Simulation summary

Meep, on PBEsol predicts that Ga₄Rh₄Ca₃ in I4̄3m, cubic (gap: HSE06, wavelength: 193, period: 100, width: 30, height: 150) has an ER of the wire-grid polarizer (WGP) at 193 nm of 14.1 dB and a transmittance of the wire-grid polariser at a wavelength of 193 nm of 25 %.